| Formula | Symmetry | Method | Efficiency of an ideal solar cell 0.5 μm thick by direct absorption [%] |
|---|---|---|---|
| Rb4LiAg3F12 | Im-3m | r²SCAN shifted to the HSE06 gap | 27.8 |